Calculated properties

BaO, pair of cation and anion vacancies (Schottky defect), rock-salt
functional: hybrid DFT (HSE06)
remark: not checked against measurements
formation energy for well-separated, fully charged defects: 2.81 eV

triclinic NaPr(SeO4)2 (P-1), Zr on the Pr site (Zr(Pr))
functional: r²SCAN with HSE06 band edges
luminescence band width at room temperature for capture of a hole by the defect with charge -1: 0.73 eV